Simulation summary

K4CdGa12Sb6P4 in I-43m, temperature: 300 by r2SCAN => four-phonon contribution to the total scattering rate of heat-carrying phonons at 300 K (BTE, r2SCAN) 11.1 %